Computed values

compound, symmetry, case, functional, remark, result
Sc8PdZn2, "C2/m, monoclinic", -, DFT-r2SCAN, -, average Bader volume of Sc 15.4 Å³; average Bader volume of Pd 40.3 Å³; average Bader volume of Zn 35.3 Å³
alpha-CaAlF5, "C2/c, monoclinic", -, DFT-r2SCAN, -, net magnetic moment μ 0.0 Bohr magnetons per atom
Al3PAs2, "I-4m2, tetragonal", ε_biax = +1% in the (001) plane, DFT-HSE06, -, computed energy gap 2.1 eV
Ca2MnIrO6, "P21/c, monoclinic", -, r²SCAN+U, -, shear modulus 58.4 GPa; Young modulus 153 GPa; Poisson's ratio (μ) 0.31; mass density 6.21 g/cm3; B 135 GPa; elastic anisotropy index Aᵁ 1.6
BaPd2Sn, "C2/m, monoclinic", -, DFT-HSE06, -, computed energy gap 0.0 eV
RbLi2Sb, R-3m, -, PBEsol+D3(BJ), -, computed direct band gap 0.632 eV
WCo2Ni, "I4/mmm, tetragonal", -, DFT-r2SCAN, -, interband ε2 at 3 eV 37; interband ε2 at 5 eV 9.3
CaPtGe3, I4mm, -, DFT-r2SCAN, -, real dielectric function ε1(633 nm) -0.11; Im(ε) at 633 nm 15
Sr2Pd3O8, R-3m, -, r²SCAN + spin-orbit coupling, "The undoped crystal's own electrons and holes change the coefficient by 10 μV/K or more up to 10¹⁸ per cm³ at 600 K and up to 10¹⁹ at 900 K, and the second set's often at heavier doping and lower temperature too. Those values, of which some even have their sign reversed, hang on the gap, and on giving electrons and holes the same relaxation time. r2SCAN usually makes a gap too narrow. HSE06 gives these bands a gap of 2.35 eV", 600 K thermoelectric power (TEP) without doping -122 uV/K; 900 K thermoelectric power (TEP) without doping -109 uV/K
Cu3Au(111)/thortveitite-structured Y2Si2O7(111) interface, -, -, r²SCAN+rVV10 with HSE06 band edges, -, Schottky barrier Φn 2.55 eV
"Zn0.5625Mg0.4375S0.5Se0.5/Ge heterojunction, strained to GaAs (110)", -, -, HSE06 + spin-orbit coupling, this method failed a lab check: barrier for electrons, conduction band discontinuity ΔEc (positive if higher in Ge) -0.175 eV
Ta4W3Pt, "Pmmm, orthorhombic", -, DFT-r2SCAN, -, optical absorption per unit volume of a small spherical particle in water between 400 and 700 nm 13 μm²/μm³; optical absorption per unit volume of a small spherical particle in water between 700 and 1350 nm 3.2 μm²/μm³